Compound	Symmetry	Method	Result
TaNb2W6Al3	Immm	PBEsol	unit cell volume (24 atoms) 379.2 Å³; volume per atom 15.80 Å³
SrMgNb2O6	P4/mmm	PBEsol	unit cell volume (10 atoms) 129.2 Å³
Zn5S4Se	R3m	Stillinger-Weber (force field)	unit cell volume (hexagonal axes) 613.1 Å³; number of formula units Z 3; volume per atom 20.44 Å³
Mg3CrRh4	P4/mmm	r2SCAN	unit cell volume 115.4 Å³; number of atoms in the cell 8
TiAl	Pnma	HSE06	unit cell volume (Z = 4) 127.4 Å³
SiGe	Imm2	r2SCAN	unit cell volume 256.9 Å³; number of formula units Z 6
GaAl2BAs4	R3m	PBEsol	unit cell volume (hexagonal axes, 24 atoms) 491.5 Å³
LiLu2RuO6	P2_1/c	r2SCAN	unit cell volume 217.6 Å³; number of atoms in the cell 20
Sc4C2S	R-3m	r2SCAN	unit cell volume (hexagonal axes, 21 atoms) 345.7 Å³
tungsten dinitride (WN2)	P-6m2	SevenNet-0 (machine-learned potential)	unit cell volume (3 atoms) 29.14 Å³
NaAgAl2F8	Amm2	HSE06	unit cell volume (Z = 2) 301.7 Å³
YCd2InS4	R-3m	HSE06	unit cell volume (hexagonal axes, 24 atoms) 619.7 Å³; volume per atom 25.82 Å³
Ba2RuTaO6	P4/mmm	r2SCAN	unit cell volume 134.0 Å³; number of formula units Z 1
Ni3S2	R32	optB88-vdW	unit cell volume (hexagonal axes) 203.2 Å³; number of atoms in the cell 15
Ca3Ga3Ge2SbO14	P321	r2SCAN	unit cell volume 292.6 Å³; number of formula units Z 1; volume per atom 12.72 Å³
Cs2KBr3	P-3m1	LDA	unit cell volume 236.7 Å³; number of formula units Z 1
Fe2CoCu2Al4	I4/mmm	r2SCAN	unit cell volume (Z = 2) 212.8 Å³
chalcopyrite copper thiogallate	I-42d	HSE06+D3	unit cell volume (Z = 4) 291.0 Å³
Ta3Ni	Pm-3n	r2SCAN	unit cell volume (8 atoms) 129.9 Å³
FeSi23O48	C2	r2SCAN	unit cell volume 1833 Å³; number of atoms in the cell 144
Cu9In2Sn	P-3m1	PBEsol	unit cell volume 164.9 Å³; number of formula units Z 1
Au2Bi	Fd-3m	PBE	unit cell volume (Z = 8) 528.2 Å³; volume per atom 22.01 Å³
In3Se	R-3m	PBEsol	unit cell volume (hexagonal axes, Z = 3) 310.9 Å³
GaVS4	Cmcm	PET-OMAD-S (machine-learned potential)	unit cell volume (Z = 4) 490.1 Å³; volume per atom 20.42 Å³